DFT results

HfTi6Sn (space group Amm2) by r²SCAN → saturation magnetisation μ_0M_s 0.35 T, spin polarisation P(EF) 0.0 %
LiSr3TaO6 (space group R-3c), electrons as charge carriers by r2SCAN + SOC → Seebeck coefficient (1e+18 cm⁻³ doping, 600 K) -716 uV/K, Seebeck coefficient (1e+19 cm⁻³ doping, 600 K) -518 uV/K, Seebeck coefficient (1e+20 cm⁻³ doping, 600 K) -322 uV/K, Seebeck coefficient (1e+21 cm⁻³ doping, 600 K) -133 uV/K
Co5O8 (space group C2) by r2SCAN+U shifted to the HSE06 gap → refractive index (589 nm, 24° from c) 3.18, refractive index at 589 nm in a direction 20° from the a axis 3.41, refractive index nb at 589 nm 3.79
Cs2PoF6 (space group P-3m1) by r2SCAN shifted to the HSE06 gap → optical absorption edge at 1 μm⁻¹ (direct transitions only) 6.09 eV, calculated offset of the absorption onset above the band gap 0.07 eV, optical absorption edge at 10 μm⁻¹ (direct transitions only) 6.17 eV, linear absorption coefficient (direct transitions, 589 nm) 0.00 per μm, ideal solar conversion efficiency of a 0.5 micron thick PV cell without phonon-assisted absorption 0.0 %